## Cu6MgOF11 (space group P1)
r²SCAN results
ΔE_f: -1.9 eV atom⁻¹

## RuAl1−xHfx (x = 0.267) (space group Pm-3m), configurationally random alloy
r²SCAN results
ΔE_f: -0.8 eV atom⁻¹

## NASICON-type AgHf2(PO4)3
r²SCAN results
ΔE_f: -2.8 eV atom⁻¹

## SrIrPtGa2 (space group P4/nmm)
r²SCAN results
ΔE_f: -0.8 eV atom⁻¹

## rock-salt NiO
r²SCAN+U results
ΔE_f: -1.2 eV atom⁻¹
experiment: formation enthalpy = -1.242 eV/atom (rocksalt, 298 K)

## Y5Ru (space group P4/mmm)
r²SCAN results
ΔE_f: -0.1 eV atom⁻¹

## ullmannite-type PdSbS
r²SCAN results
ΔE_f: -0.4 eV atom⁻¹

## RhPd3As2 (space group Ibam)
r²SCAN results
ΔE_f: -0.4 eV atom⁻¹